Computed values

Cr3NaK2H12 in #53 by DFT-r2SCAN -> magnetic moment per formula unit 0.00 μB
FeTiO4 in I-4m2 by r2SCAN+U -> magnetic moment per formula unit 4.00 μB
Hf2TiN4 in R3m by DFT-r2SCAN -> magnetic moment per formula unit 0.00 μB
V7Ti in #166 by DFT-r2SCAN -> magnetic moment per formula unit 0.00 μB
o-MnLiO2 by DFT-r2SCAN -> magnetic moment per formula unit 0.00 μB
Mg2ThSm in #225 by DFT-r2SCAN (remark: 4f moments left out) -> magnetic moment per formula unit 0.00 μB
Cu3Ni2Ir in #156 by DFT-r2SCAN (remark: another spin order may be lower) -> magnetic moment per formula unit 1.53 μB
GaVO4 in P3121 by DFT-r2SCAN -> magnetic moment per formula unit 0.00 μB
TcRe3 in #194 by DFT-r2SCAN -> magnetic moment per formula unit 0.00 μB
FeIr3Ga2 in P4/mmm by optB88-vdW -> magnetic moment per formula unit 3.99 μB
ZrKS2F in #62 by r2SCAN+rVV10 -> magnetic moment per formula unit 0.00 μB
AlCo8 in #139 by DFT-r2SCAN -> magnetic moment per formula unit 13.82 μB
AgCsF3 in #221 by DFT-r2SCAN -> magnetic moment per formula unit 0.00 μB
Mn2P2O7 in #14 by DFT-r2SCAN (remark: other calculations of this phase find no net moment) -> magnetic moment per formula unit 10.00 μB
CuMoTi in #216 by LAK (remark: another spin order may be lower) -> magnetic moment per formula unit 3.02 μB
MnTlBO3 in #194 by PBE+U -> magnetic moment per formula unit 0.00 μB
InBiO4 in #65 by r2SCANh -> magnetic moment per formula unit 0.00 μB
α-NaAlO2 in R-3m by r2SCAN0 -> magnetic moment per formula unit 0.00 μB
NiFe2Si in #139 by DFT-r2SCAN -> magnetic moment per formula unit 5.11 μB
LaPtAl in Pnma by DFT-r2SCAN -> magnetic moment per formula unit 0.00 μB
orthorhombic LaBO3 by DFT-HSE06 -> magnetic moment per formula unit 0.00 μB
Ru2Sc3Ge3 in #63 by DFT-r2SCAN -> magnetic moment per formula unit 0.00 μB
Zn3Mn2Hf in #123 by DFT-PBEsol (remark: not the ground state) -> magnetic moment per formula unit 6.01 μB
MoAu5 in P2/m by DFT-HSE06 (remark: another spin order may be lower) -> magnetic moment per formula unit 3.59 μB
CdHfO3·H2O in #38 by r2SCAN+rVV10 -> magnetic moment per formula unit 0.00 μB
InLuEr in #194 by DFT-r2SCAN (remark: 4f moments left out; the magnetic order is undecided) -> magnetic moment per formula unit 0.42 μB
Co5Lu2B4 in #69 by DFT-r2SCAN (remark: the magnetic order is undecided) -> magnetic moment per formula unit 0.25 μB
RbNaAu2 in I4/mcm by r2SCAN+rVV10 -> magnetic moment per formula unit 0.00 μB
In2IrSr6 in #14 by DFT-r2SCAN -> magnetic moment per formula unit 0.95 μB
Co2TbAs2 in #139 by DFT-r2SCAN (remark: 4f moments left out; the magnetic order is undecided) -> magnetic moment per formula unit 1.73 μB
Nb3Ti2N5 in #187 by DFT-r2SCAN (remark: another spin order may be lower) -> magnetic moment per formula unit 1.84 μB
Sc12Ni6Pt in Im-3 by DFT-r2SCAN -> magnetic moment per formula unit 3.80 μB